Pd2Cu5 in #15 by SevenNet-l3i5 (machine-learned potential) => cell volume V 361.6 Å³, number of formula units Z 4
ordered Ti0.5Hf0.5C in #123 by r²SCAN => cell volume V (4 atoms) 45.85 Å³
SrAl2SnO6 in #148 by GGA-PBEsol => cell volume V (hexagonal axes) 397.5 Å³, number of formula units Z 3
SrCdAg5 in #119 by r²SCAN => cell volume V (14 atoms) 291.9 Å³
SrCaCo4B4 in #22 by MACE-MPA-0 (machine-learned potential) => cell volume V 511.1 Å³, number of formula units Z 4
CsBeP in #194 by r²SCAN => cell volume V 146.3 Å³, number of atoms in the cell 6
MgIr2Sn in #123 by r²SCAN => cell volume V (4 atoms) 63.36 Å³
Hf2TaGe2 in #127 by SevenNet-0 (machine-learned potential) => cell volume V (10 atoms) 181.0 Å³
CaMg5Ga2 in #12 by PET-OMat-S (machine-learned potential) => cell volume V 371.2 Å³, number of formula units Z 2
copper germanate in #14 by r²SCAN => cell volume V (Z = 4) 204.4 Å³
Ca2MgNP in P4/mmm by GGA-PBEsol => cell volume V (5 atoms) 91.66 Å³
PbCdSeTe in #160 by MACE-MPA-0 (machine-learned potential) => cell volume V (hexagonal axes, Z = 3) 352.7 Å³, volume per atom 29.39 Å³
Sr3YRhO6 in R-3c by r²SCAN => cell volume V (hexagonal axes, 66 atoms) 937.9 Å³
Sr3Ga2O6 in R-3 by r2SCANh => cell volume V (hexagonal axes) 1594 Å³, number of atoms in the cell 99
GeP in R-3m by r2SCAN+D3(BJ) => cell volume V (hexagonal axes) 259.3 Å³, number of atoms in the cell 12
BaZnSi in #194 by DFT-LDA => cell volume V (6 atoms) 151.2 Å³